First-principles data

* Zr2Mn3Al (P6_3/mmc): r2SCAN (remark: With all its spins parallel, the crystal lies 44 meV per spin above this order in r2SCAN, which is far more than in the model. So its spins don't follow the model, and none of these values can be relied on) mean spins within spheres (Mn) 3.29 μB